We ran r2SCAN+rVV10 on LaAsSe [No. 11] and found that its La 5d electron count per atom (filled states) is 1.9, its La 4f electron count per atom (filled states) is 0.2, its occupied La 4f band centre relative to EF is -1.60 eV, its As 4s electron count per atom (filled states) is 1.7, its occupied As 4s band centre relative to EF is -10.32 eV and its As 4p electron count per atom (filled states) is 3.4.